r²SCAN+rVV10 run on C14H13NO6Zn [P-1] finished: bulk modulus = 27 GPa
DFT (r2SCAN) run on MgHfPd4Zn2 [P4/mmm] finished: average Bader volume of Mg = 5.3 Å^3, average Bader volume of Hf = 12.6 Å^3, average Bader volume of Pd = 19.9 Å^3, average Bader volume of Zn = 12.9 Å^3
DFT (r2SCAN) run on B5N2SbPAs [Cm] finished: heat of formation = 0.06 eV atom⁻¹
r²SCAN+rVV10 run on Zr(S0.936O0.064)2 [P-3m1], random solid solution finished: atomic volume = 22.5 Å^3/atom
DFT (r2SCAN) run on ordered Ti2Ge0.5Si0.5 [P4/mcc] finished: ε_2 at 0.5 eV excluding the intraband (Drude) term = 46, ε_2 at 0.75 eV excluding the intraband (Drude) term = 40, ε_2 at 1 eV excluding the intraband (Drude) term = 32, ε_2 at 1.25 eV excluding the intraband (Drude) term = 27, ε_2 at 1.5 eV excluding the intraband (Drude) term = 23, ε_2 at 2 eV excluding the intraband (Drude) term = 21
DFT (r2SCAN) run on HfPdPtAu [I-4m2] finished: ρ_a(300 K) = 10 μΩ cm, resistivity ρ_c at room temperature = 6.3 μΩ cm
hybrid DFT (HSE06) run on Ta3UCs2O12 [R-3m] finished: calculated smallest direct band-gap energy E_g,dir = 0.29 eV
hybrid DFT (HSE06) run on BaSnS3 [Pnma] finished: calculated energy gap = 1.72 eV
DFT (r2SCAN) run on ordered CoIn0.5Ga0.5 [P4/mmm] finished: minimum cobalt–gallium bond distance d_min = 2.50 angstrom, minimum cobalt–indium bond distance d_min = 2.70 angstrom
hybrid DFT (HSE06) run on MgPb2Sn2S5 [R3m], As substituting for S (site 3 of 5), 1 in 15 finished: calculated energy gap between occupied and unoccupied states = 0.000 eV
r²SCAN+rVV10 run on K3Se2S [P-62m] finished: electron effective mass for density of states calculations = 0.92 m_e, 300 K effective density of conduction-band states N_C = 2.2e+19 cm^-3, CB1–CB2 separation = 0.18 eV, m_h* = 1.8 m_e, valence-band density-of-states effective mass = 3.2 m_e, N_v at room temperature = 1.4e+20 cm^-3
DFT (r2SCAN) run on V6FeSn [Pm-3] finished: electronic density of states at the Fermi level N(E_F) = 0.94 per eV per atom
DFT (r2SCAN) run on K2ZnCr2O8·2H2O [C2/c] finished: bulk modulus = 36 GPa
DFT (r2SCAN) run on In3Pd12Mo [P4/mmm] finished: mean Bader effective charge Q_B of Mo = 1.08 e, mean Bader effective charge Q_B of Pd = -0.30 e, mean Bader effective charge Q_B of In = 0.83 e
r²SCAN with spin–orbit coupling run on SnAg2BaSe3S [P1], n-type conduction (remark: The undoped crystal's own electrons and holes change the coefficient by 10 μV/K or more up to 10¹⁸ per cm³ at 600 K and up to 10¹⁹ at 900 K, and the second set's often at heavier doping and lower temperature too. Those values hang on the gap, and on giving electrons and holes the same relaxation time. r2SCAN usually makes a gap too narrow. HSE06 gives these bands a gap of 0.98 eV) finished: peak thermoelectric power factor per relaxation time at room temperature = 7.0 ×10¹⁰ W/(m K² s), peak thermoelectric power factor per relaxation time at 600 K = 12 ×10¹⁰ W/(m K² s), peak thermoelectric power factor per relaxation time at 900 K = 16 ×10¹⁰ W/(m K² s)
evGW0+BSE run on Cs2SiF6 [Fm-3m], +2% isotropic strain within the (111) plane finished: binding energy of the lowest zero-momentum exciton = 1.704 eV, n_BSE(589 nm) = 1.399 [lab value: unstrained Cs2SiF6 (cubic, Fm-3m): refractive index 1.391 (at 589 nm)]